Q: What does r2SCAN+rVV10 give for C16H14Br2S2 in P1, triclinic?
A: The ΔE_f is 0.00 eV/atom.